DFT results

At the r²SCAN+rVV10 level, Sr₅CaSe₆ (C2/m) (T = 300 K) shows a median free path (heat carriers) of 37 nm, a median speed (heat carriers) of 2.2 km/s and a median lifetime (heat carriers) of 17 ps.

According to r²SCAN, CaSnO3 (R-3) (at 600 K) has a median free path (heat carriers) of 31 nm, a median speed (heat carriers) of 3.3 km/s and a median lifetime (heat carriers) of 8.2 ps.

At the r²SCAN+U level, MgMn₂O₄ (magnesium manganese(III) oxide) (Imma) (T = 300 K) shows a median free path (heat carriers) of 71 nm, a median speed (heat carriers) of 3.8 km/s and a median lifetime (heat carriers) of 17 ps.

At the r²SCAN level, tetragonal lead(II) titanate (T = 600 K) shows a median free path (heat carriers) of 6.0 nm, a median speed (heat carriers) of 2.9 km/s and a median lifetime (heat carriers) of 3.4 ps.